MgZn5Te6 [P3m1] (+0.8% biaxial strain in the (10-10) plane) was studied in PBEsol, where its wavenumber of the lowest-lying optical phonon at the Brillouin zone centre (negative if imaginary) equals 22.58 cm^-1.
Ba2CuAl7 [P-4m2] was studied in SevenNet-0 (machine-learned potential), where its wavenumber of the lowest-lying optical phonon at the Brillouin zone centre (negative if imaginary) equals -41.73 cm^-1.
Within PET-OMat-S (machine-learned potential), LaZn3Ga [I4mm] is found to have a wavenumber of the lowest-lying optical phonon at the Brillouin zone centre (negative if imaginary) of 54.95 cm^-1.
La2ZrSn2 [Immm] was studied in PBEsol, where its wavenumber of the lowest-lying optical phonon at the Brillouin zone centre (negative if imaginary) equals 66.75 cm^-1.
palladium ditelluride [P-3m1] (+1% uniaxial strain along [11-20]) was studied in r2SCAN, where its wavenumber of the lowest-lying optical phonon at the Brillouin zone centre (negative if imaginary) equals 73.23 cm^-1.
Within PBEsol, L12 Ni3Fe is found to have a wavenumber of the lowest-lying optical phonon at the Brillouin zone centre (negative if imaginary) of 210.6 cm^-1.
Ti3Mo3CN5 [P3m1] was studied in PET-OMat-S (machine-learned potential), where its wavenumber of the lowest-lying optical phonon at the Brillouin zone centre (negative if imaginary) equals 40.82 cm^-1.
α-ZrCr2 was studied in r2SCAN, where its wavenumber of the lowest-lying optical phonon at the Brillouin zone centre (negative if imaginary) equals 186.4 cm^-1.
CoCuSn4 [P4/mmm] was studied in HSE06, where its wavenumber of the lowest-lying optical phonon at the Brillouin zone centre (negative if imaginary) equals 69.32 cm^-1.
chromium gallium carbide [C2/m] was studied in r2SCAN, where its wavenumber of the lowest-lying optical phonon at the Brillouin zone centre (negative if imaginary) equals 120.2 cm^-1.
GaBP2 [Pmc21] was studied in PBEsol, where its wavenumber of the lowest-lying optical phonon at the Brillouin zone centre (negative if imaginary) equals 85.11 cm^-1.
ordered AuIn0.5Ga0.5Se0.5Te1.5 [P1] (at 6 GPa) was studied in HSE06, where its wavenumber of the lowest-lying optical phonon at the Brillouin zone centre (negative if imaginary) equals 25.53 cm^-1.